Computed values

Within r2SCAN+U, AcCoIrO₆ (P312) is found to have a hole effective mass mh* in the (001) plane of 7.6 m_e and a c-axis hole effective mass of 7.0 m_e. KCaBe₂(BO₃)₂F (P3̄1c) was studied in DFT (r2SCAN), where its hole effective mass mh* in the (001) plane equals 2.4 m_e. CaMnTeO₆ (P3̄1c) was studied in r2SCAN+U, where its hole effective mass mh* in the (001) plane equals 11 m_e and its c-axis hole effective mass equals 4.9 m_e. InPu₂Cl₆ (P3̄1m) was studied in r2SCAN+rVV10, where its hole effective mass mh* in the (001) plane equals 33 m_e.